DFT results

compound  space group  functional  isochoric heat capacity (50 K) [J/(mol K)]  isochoric heat capacity (100 K) [J/(mol K)]  isochoric heat capacity (200 K) [J/(mol K)]  isochoric heat capacity (298 K) [J/(mol K)]  isochoric heat capacity (600 K) [J/(mol K)]  isochoric heat capacity (1000 K) [J/(mol K)]  experimental value
Co3Cr4(PO4)6  P-1, no. 2  r2SCAN+U  56  207  448  592  796  870  -
Sr5Sn2P6  Pbam, no. 55  r2SCAN+rVV10  99  203  282  303  318  322  -
Nb3Al2C  P4132  r²SCAN  15.0  57.6  105.6  124.8  142.2  147.0  -
Rb2AgVS4  Fddd, no. 70  r2SCAN+rVV10  77.6  125.6  166.4  182.4  194.4  197.6  -
EuI2  Pbca  r2SCAN+rVV10  51.9  67.5  72.9  73.8  74.7  74.7  -
CsBrF6  R-3, no. 148  r²SCAN  69.6  113.6  156.8  175.2  192.8  196.8  -
Ag6SbAsS6  R3  r²SCAN  161  235  305  328  343  347  -
K2Mg3Cl8  C2/m, no. 12  r2SCAN+rVV10  91  199  280  303  318  322  -
columbite-type MgV2O6  -  r²SCAN  11.7  50.4  120.6  160.2  203.4  216.0  MgV2O6 (C2/m): heat capacity = 39.47 cal/(mol K) (298 K)
TiAs2O7  C2/c, no. 15  r²SCAN  25  71  138  176  223  239  -
Cu2InGaS4  I-4, no. 82  r²SCAN  55.2  108.0  162.4  180.8  194.4  197.6  -
Ti5Ga3  P63/mcm, no. 193  r²SCAN  37.6  108.8  167.2  184.0  195.2  198.4  -
Zr3N4  R-3m, no. 166  r²SCAN  20.3  54.6  103.6  130.9  161.0  169.4  -
AgV(SO4)2  C2/m  r2SCAN+U  47  95  156  197  258  282  -
Pt2GaCrO8  Cmmm, no. 65  r²SCAN  20  72  160  212  271  289  -
BeP2  P41212, no. 92  r²SCAN  4.2  17.1  41.1  54.9  68.7  72.6  -